Computed values

- Y3PO3 (C2/m): r2SCAN with spin–orbit coupling ratio of electrical conductivity to relaxation time at 900 K without doping 0.00085 ×10¹⁸ per Ω m s
- K₂AgVS₄ (Fddd): r2SCAN with spin–orbit coupling ratio of electrical conductivity to relaxation time at 900 K without doping 0.0011 ×10¹⁸ per Ω m s